Fr3Cs3H2F4 (C2/m) | DFT-r2SCAN | mean electronic relative permittivity 2.572 | long-wavelength refractive index (mean over directions) 1.604
BaZrO3 (I4/mcm, tetragonal) | DFT-PBEsol | mean electronic relative permittivity 4.943 | long-wavelength refractive index (mean over directions) 2.223 | birefringence (extraordinary less ordinary index) 0.011 [lab value: BaZrO3 (Pm-3m): electronic permittivity = 4]
LiNbO3-type MgTiO3 (R3c), +2% uniaxial strain along [11-20] | r²SCAN+D3(BJ)-ATM | mean electronic relative permittivity 4.697 | long-wavelength refractive index (mean over directions) 2.167 [lab value: unstrained MgTiO3 (geikielite (hexagonal), R-3): refractive index = 2.19 (mean index)]
TlPS2Se2 (P1, triclinic), in the InPS2Se2 lattice | DFT-PBEsol (remark: doubtful) | mean electronic relative permittivity 9.622 | long-wavelength refractive index (mean over directions) 3.102
CsRb2InBr4 (P2/m, monoclinic), +1.2% [010] uniaxial strain | DFT-r2SCAN | mean electronic relative permittivity 2.895 | long-wavelength refractive index (mean over directions) 1.702
Be3Mg5S6Se2 (P3m1, trigonal) | AK13 | mean electronic relative permittivity 3.811 | long-wavelength refractive index (mean over directions) 1.952 | birefringence (extraordinary less ordinary index) -0.040
CsSrH2F (P4/mmm), +3% biaxial strain in the (001) plane, other dimensions held | DFT-PBEsol | mean electronic relative permittivity 2.959 | long-wavelength refractive index (mean over directions) 1.720 | birefringence (extraordinary less ordinary index) -0.026 | lowest optical phonon at the zone centre (negative if imaginary) 12.20 cm⁻¹
MgCdSSe (P3m1, trigonal), P = 2 GPa | r²SCAN+D4 | mean electronic relative permittivity 4.821 | long-wavelength refractive index (mean over directions) 2.196
Ba2Y2O5 (C2/m, monoclinic), -1.5% [100] uniaxial strain | r²SCAN+D3(BJ)-ATM | mean electronic relative permittivity 3.923 | long-wavelength refractive index (mean over directions) 1.981
RbMgH3 (R-3m, rhombohedral) | DFT-PBEsol | mean electronic relative permittivity 3.488 | long-wavelength refractive index (mean over directions) 1.868 | birefringence (extraordinary less ordinary index) 0.035
Mg5S3SeTe (Imm2, orthorhombic), P = 2 GPa | r²SCAN+D3(BJ)-ATM | mean electronic relative permittivity 4.190 | long-wavelength refractive index (mean over directions) 2.047
Sr2BiI (R-3m, rhombohedral) | DFT-PBEsol (remark: doubtful) | mean electronic relative permittivity 7.559 | long-wavelength refractive index (mean over directions) 2.749
ZnGa2Se2Te2 (P1, triclinic) | DFT-PBEsol (remark: doubtful) | mean electronic relative permittivity 9.639 | long-wavelength refractive index (mean over directions) 3.105
Sr2AsCl (R-3m, rhombohedral), biaxially strained by +2% in the (0001) plane | DFT (LDA) (remark: doubtful) | mean electronic relative permittivity 6.462 | long-wavelength refractive index (mean over directions) 2.542
CuBC4N4 (P-43m), -0.8% biaxial strain in the (001) plane | DFT (LDA) | mean electronic relative permittivity 3.182 | long-wavelength refractive index (mean over directions) 1.784 | birefringence (extraordinary less ordinary index) 0.016
RaAs2O6 (P-31m) | DFT (LDA) | mean electronic relative permittivity 3.535 | long-wavelength refractive index (mean over directions) 1.880 | birefringence (extraordinary less ordinary index) -0.094
Li4AgAu3S4 (C2/m) | DFT-r2SCAN | mean electronic relative permittivity 5.779 | long-wavelength refractive index (mean over directions) 2.404
Sr3NF3 (Pm-3m, cubic) | DFT-PBEsol (remark: doubtful) | mean electronic relative permittivity 3.725 | mean lattice thermal conductivity at 300 K 4.893 W/(m K) | mean lattice thermal conductivity at 300 K with a single isotope of each element 4.900 W/(m K) | long-wavelength refractive index (mean over directions) 1.930
RbLiZnO2 (C2/m) | DFT-PBEsol | mean electronic relative permittivity 3.638 | long-wavelength refractive index (mean over directions) 1.907
Mg2Cd2SSe3 (P3m1, trigonal), biaxially strained by +2% in the (11-20) plane | r²SCAN+D4 | mean electronic relative permittivity 5.017 | long-wavelength refractive index (mean over directions) 2.240
CaMg5P4 (P-3m1, trigonal), biaxially strained by +2.4% in the (0001) plane | r²SCAN+D3(BJ)-ATM | mean electronic relative permittivity 7.495 | long-wavelength refractive index (mean over directions) 2.738 | birefringence (extraordinary less ordinary index) 0.054
wurtzite-stannite Cu2ZnSiS4, +1.5% [001] uniaxial strain | r²SCAN+D3(BJ)-ATM | mean electronic relative permittivity 6.706 | long-wavelength refractive index (mean over directions) 2.590
Cs2TaOBrF4 (I4mm, tetragonal) | DFT-r2SCAN | mean electronic relative permittivity 2.292 | long-wavelength refractive index (mean over directions) 1.514 | birefringence (extraordinary less ordinary index) 0.024
Al3GaO4 (P1, triclinic) | DFT-r2SCAN | mean electronic relative permittivity 3.887 | long-wavelength refractive index (mean over directions) 1.972